Computed values

C3H10Cd2N2Se2 (space group Cmc2_1) | r²SCAN+rVV10 | elastic constant (C11): 50.3 GPa | elastic constant (C12): 21.3 GPa | elastic constant (C13): 18.6 GPa | elastic constant (C22): 33.6 GPa | elastic constant (C23): 10.0 GPa | elastic constant (C33): 41.9 GPa
Sn2Sr5 (space group C2/c) | r2SCAN meta-GGA | elastic constant (C46): 1.5 GPa